Simulation summary

SnO (dopant: Li, doping density: 10^19.15/cm³, growth: 680 °C at anion share 1) by VASP (PBEsol) → base-10 logarithm of the hole concentration per cm³ 19.43, acceptor transition level relative to the VBM 0.0606 eV, supersaturation of the dopant -0.175 eV
GaAs-based alloy (GaP fraction: 50%, dopant: Be, doping level: 10^18.95/cm³, growth temp.: 1000 °C, anion share: 0.45) by VASP (PBEsol) → base-10 logarithm of the hole concentration per cm³ 18.95, acceptor transition level relative to the VBM 0.0297 eV, log10 of the compensating charge concentration in cm⁻³ 14.36, supersaturation of the dopant -0.822 eV
WS2, doped with 10^20.35 cm⁻³ Ta, grown at 900 °C with anion share 0.85 by our DFT code (r2SCAN) → base-10 logarithm of the hole concentration per cm³ 20.35, supersaturation of the dopant -0.214 eV
WSe2, doped with 10^17.1 cm⁻³ As, grown at 1100 °C with anion share 0.3 and 10^−3.5 bar of hydrogen, annealed at 425 °C by our DFT code (r2SCAN) → base-10 logarithm of the hole concentration per cm³ 16.99, acceptor transition level relative to the VBM 0.0903 eV, solid solubility as log10(atoms/cm³) 19.96, supersaturation of the dopant -0.970 eV
CuI doped to 10^15 cm⁻³ with zinc, grown at 275 °C in 10^−3 bar of hydrogen with the anion chemical potential a fraction 1 of the way from the anion-poor to the anion-rich limit, and subsequently annealed at 200 °C by VASP (PBEsol with hybrid band edges) (remark: hydrogen from H2 or its compound with the anion, whichever gives it the lower chemical potential) → base-10 logarithm of the hole concentration per cm³ 19.27, log10 of the compensating charge concentration in cm⁻³ 17.12
GeSi grown at 600 °C with 50% Si and Ga doping of 10^19.8 cm⁻³ by our DFT code (r2SCAN) → base-10 logarithm of the hole concentration per cm³ 19.80, acceptor transition level relative to the VBM 0.0241 eV, supersaturation of the dopant -0.230 eV
BAs incorporating 10% BP and 10^18.92 beryllium atoms per cm³, grown at 900 °C with anion share 0.5 under a hydrogen pressure of 10^−3 bar and subsequently heat-treated at 575 °C by VASP (PBEsol with hybrid band edges) → base-10 logarithm of the hole concentration per cm³ 18.92, log10 of the compensating charge concentration in cm⁻³ 12.03, supersaturation of the dopant -0.100 eV
GaSe (dopant: Mg, doping density: 10^16.55/cm³, growth: 550 °C at anion share 1) by VASP (PBEsol with hybrid band edges) → base-10 logarithm of the hole concentration per cm³ 15.21, log10 of the compensating charge concentration in cm⁻³ 16.05
nitrogen-doped ZnSe with a dopant concentration of 10^16.5 cm⁻³, grown at 900 °C with anion share 0 and a hydrogen partial pressure of 10^0 bar by VASP (PBEsol) → base-10 logarithm of the hole concentration per cm³ 16.31, acceptor transition level relative to the VBM 0.0820 eV
BP incorporating 40% BAs and 10^19.43 beryllium atoms per cm³, grown at 900 °C with anion share 0 under a hydrogen pressure of 10^−3 bar and subsequently heat-treated at 575 °C by VASP (PBEsol with hybrid band edges) → base-10 logarithm of the hole concentration per cm³ 19.43, acceptor transition level relative to the VBM 0.0665 eV, log10 of the compensating charge concentration in cm⁻³ 16.06, supersaturation of the dopant 0.345 eV
sample of GaP grown at 1000 °C (anion share 0.35) with 10^19.8 Be and 10^19.7 Te dopant atoms per cubic centimeter by VASP (PBEsol) → base-10 logarithm of the hole concentration per cm³ 19.11, solid solubility as log10(atoms/cm³) 20.63, supersaturation of the dopant -0.298 eV
BP, doped with 10^19.9 cm⁻³ Si, grown at 1100 °C with anion share 0 by HSE06 (33% exact exchange in cubic BN) defect energies in mass action → base-10 logarithm of the hole concentration per cm³ 19.55, solid solubility as log10(atoms/cm³) 18.98, supersaturation of the dopant 0.394 eV
GaAs incorporating 15% GaP and 10^19.2 magnesium atoms per cm³, grown at 725 °C with anion share 0 under a hydrogen pressure of 10^−1.5 bar and subsequently heat-treated at 375 °C by VASP (PBEsol with hybrid band edges) → base-10 logarithm of the hole concentration per cm³ 18.29, solid solubility as log10(atoms/cm³) 17.98, supersaturation of the dopant 0.261 eV
GaAs, doped with 10^17.55 cm⁻³ Mg, grown at 700 °C with anion share 0.45 by VASP (PBEsol with hybrid band edges) → base-10 logarithm of the hole concentration per cm³ 17.51, acceptor transition level relative to the VBM 0.0203 eV, log10 of the compensating charge concentration in cm⁻³ 13.16, supersaturation of the dopant -0.285 eV
SnSe (dopant: Ag, doping density: 10^17/cm³, growth: 300 °C at anion share 1) by VASP (PBEsol with hybrid band edges) → base-10 logarithm of the hole concentration per cm³ 18.00, solid solubility as log10(atoms/cm³) 18.27, supersaturation of the dopant -0.170 eV
SnS (dopant: Na, doping density: 10^19.45/cm³, growth: 420 °C at anion share 1) by HSE (33% exact exchange) defect energies in mass action → base-10 logarithm of the hole concentration per cm³ 19.45, log10 of the compensating charge concentration in cm⁻³ 14.76, solid solubility as log10(atoms/cm³) 19.52, supersaturation of the dopant -0.0212 eV